hcp Re (space group P63/mmc) / PBE / cell volume V (2 atoms): 29.74 Å³
Pd8Se2S (space group C2/m) / r2SCAN / volume of the unit cell: 346.7 Å³ / number of formula units Z: 2
Fe2P-type palladium silicide / LDA / cell volume (9 atoms): 122.0 Å³
Na3BiSe4 (space group I-43m) / r²SCAN+rVV10 / unit cell volume: 414.4 Å³ / number of formula units Z: 2 / volume per atom: 25.90 Å³
bismuth monoselenide (space group R-3m) / r²SCAN+D4 / conventional cell volume (hexagonal axes): 1798 Å³ / number of formula units Z: 30
Cr2TiNb16VO14 (space group P4/mmm) / PBEsol / unit cell volume: 422.6 Å³ / number of atoms in the cell: 34
ScInO2 (space group P63/mmc) / r2SCAN / cell volume V: 111.9 Å³ / number of formula units Z: 2 / volume per atom: 13.98 Å³
GeCSi2O8 (space group C2) / r2SCAN / unit-cell volume (24 atoms): 280.6 Å³
AuAg2Cd (space group P-3m1) / PBEsol / unit-cell volume: 69.55 Å³ / number of formula units Z: 1
SmTl3 (space group Pm-3m) / r2SCAN / cell volume: 108.2 Å³ / number of formula units Z: 1
HgInSe (space group P-6m2) / LDA / conventional cell volume: 164.0 Å³ / number of atoms in the cell: 6
BiInSe3 (space group R3m) / MACE-MPA-0+D3(BJ) (machine-learned potential) / unit cell volume (hexagonal axes): 400.2 Å³ / number of formula units Z: 3
Re3S5Se (space group P3m1) / rev-vdW-DF2 (remark: doubtful: it relaxed to a cell whose proportions differ from the given one's by over 8%) / conventional cell volume: 160.3 Å³ / number of formula units Z: 1 / volume per atom: 17.81 Å³
Ca3Ga3As4 (space group C2/m) / r2SCAN / unit-cell volume (40 atoms): 957.6 Å³ / volume per atom: 23.94 Å³
SrCu3O4 (space group Pm-3n) / r2SCAN / conventional cell volume (16 atoms): 182.2 Å³
Rb2Hg(SeO3)2 (space group R-3m) / r2SCAN / volume of the conventional unit cell (hexagonal axes): 579.8 Å³ / number of atoms in the cell: 33